DFT results

With r2SCAN+rVV10, we obtain for SnSr2 in Pnma a cell volume V of 451.1 Å³ and a number of formula units Z of 4.

Calculations on In3U in Pm-3m with r2SCAN meta-GGA yield a volume of the conventional unit cell of 99.28 Å³ and a number of atoms in the cell of 4.

Calculations on Pt8Ta in I4/mmm with HISS yield a unit cell volume (18 atoms) of 272.5 Å³.

Calculations on Co2FeSc in R-3m with r2SCAN meta-GGA yield a volume of the unit cell (hexagonal axes, 36 atoms) of 489.2 Å³.

Calculations on InO4Sr2 in I4/mmm with WC yield a unit cell volume of 215.9 Å³, a number of atoms in the cell of 14 and a volume per atom of 15.42 Å³.

With r2SCAN meta-GGA, we obtain for 2H-AgAlO2 a unit cell volume (8 atoms) of 88.08 Å³.

Calculations on O6Sr3V2 in I4/mmm with HSE06 hybrid DFT yield a volume of the conventional unit cell (Z = 2) of 304.7 Å³ and a volume per atom of 13.85 Å³.

Calculations on LaCoH6 in R-3m with r2SCAN meta-GGA yield a unit cell volume (hexagonal axes) of 202.3 Å³, a number of atoms in the cell of 24 and a volume per atom of 8.431 Å³.

With r2SCAN meta-GGA, we obtain for CdNaS3Sb in C2/c a cell volume V (48 atoms) of 1131 Å³.

Calculations on MgZn8 in I4/mmm with DFT (PBEsol) yield a unit cell volume of 265.2 Å³ and a number of formula units Z of 2.

Calculations on argutite (GeO2) with r2SCAN meta-GGA yield a cell volume of 55.86 Å³ and a number of formula units Z of 2.

Calculations on Ga2Ti2Y in I4/mmm with DFT (PBEsol) yield a volume of the conventional unit cell (Z = 2) of 189.4 Å³.

Calculations on Mo4S3SeTe4 in P3m1 with rev-vdW-DF2 yield a unit cell volume of 259.6 Å³ and a number of formula units Z of 1.

Calculations on Pb5ZnS3Se3 in R3 with r2SCAN+rVV10+SOC yield a unit cell volume (hexagonal axes) of 1144 Å³, a number of atoms in the cell of 36 and a volume per atom of 31.77 Å³.

With EAM (force field), we obtain for Mo2Ta2W3 in R-3m a cell volume (hexagonal axes) of 343.5 Å³, a number of formula units Z of 3 and a volume per atom of 16.36 Å³.

Calculations on Cr3Ir4O14 in P4_2/mnm with r2SCAN+U yield a cell volume of 430.9 Å³ and a number of formula units Z of 2.

Calculations on Bi3SbTe6 in Cm with r2SCAN+D3(BJ) yield a cell volume V of 701.2 Å³ and a number of formula units Z of 2.

Calculations on In6NP3Sb2 in P3m1 with r2SCAN meta-GGA yield a volume of the conventional unit cell of 322.0 Å³ and a number of atoms in the cell of 12.

With r2SCAN+rVV10, we obtain for Br6Li2Re in R-3 (remark: not the ground state) a unit cell volume (hexagonal axes) of 683.9 Å³ and a number of atoms in the cell of 27.

Calculations on As2BaCu4 in Cmmm with HSE12s+SOC yield a unit cell volume of 267.1 Å³, a number of formula units Z of 2 and a volume per atom of 19.08 Å³.

Calculations on GdScCBr in R3m with r2SCAN meta-GGA yield a unit cell volume (hexagonal axes, 12 atoms) of 231.5 Å³ and a volume per atom of 19.29 Å³.

With r2SCAN meta-GGA, we obtain for Bi2O8TaY in Immm a unit cell volume (Z = 4) of 684.5 Å³.

Calculations on CaPo in F-43m with r2SCAN meta-GGA yield a volume of the unit cell (Z = 4) of 381.0 Å³.

With r2SCAN+U, we obtain for FeAlRh2O6 in P-6m2 a cell volume V (10 atoms) of 102.3 Å³ and a volume per atom of 10.23 Å³.

Calculations on Ag2GaO4 in I41/a with MACE-MPA-0 (machine-learned potential) yield a volume of the unit cell of 334.5 Å³ and a number of formula units Z of 4.

Calculations on SnGeAs2 in Cm with rVV10 yield a unit cell volume (24 atoms) of 644.6 Å³.

Calculations on Na2LiTaO4 in Cm with BLYP yield a unit cell volume of 196.9 Å³ and a number of atoms in the cell of 16.

Calculations on CaNNbO2 in Cc with r2SCAN+rVV10 yield a volume of the conventional unit cell (Z = 4) of 251.2 Å³.

With r2SCAN meta-GGA, we obtain for GeLaOsSi in P2_1/m a conventional cell volume of 159.0 Å³ and a number of formula units Z of 2.

Calculations on Au2CdSe3SiTe in Cm with DFT (PBEsol) yield a conventional cell volume (16 atoms) of 401.1 Å³.

Calculations on AgCo2O4 in C2/m with HSE06 hybrid DFT yield a cell volume V of 421.3 Å³, a number of atoms in the cell of 42 and a volume per atom of 10.03 Å³.

With r2SCAN meta-GGA, we obtain for C3Si2V in Cmc2_1 a volume of the conventional unit cell of 260.1 Å³, a number of atoms in the cell of 24 and a volume per atom of 10.84 Å³.